DFT results

1. rock-salt TiC (Fm-3m, #225): DFT (PBEsol) resistivity at 300 K of a square wire 8 nm wide 35.2 μΩ cm